Simulation summary

## RbCoPuS3 in Cmcm, no. 63
r²SCAN results
atomic volume: 25.4 Å^3/atom

## cubic perovskite BaMoO3 in Pm-3m, no. 221, -0.5% strain applied along the [001] axis
HSE results
remark: without LO-TO splitting
top zone-centre optical mode: 555 1/cm